Task: estimate the GGA-PBEsol result for hcp Cd [P63/mmc].
Answer: lowest zone-center optical phonon frequency (negative if imaginary) 37.99 cm⁻¹

Q: What does DFT-LDA give for zinc-blende GaAs [F-43m] (+2.4% uniaxial strain along [110])?
A: The lowest zone-center optical phonon frequency (negative if imaginary) is 263.7 cm⁻¹.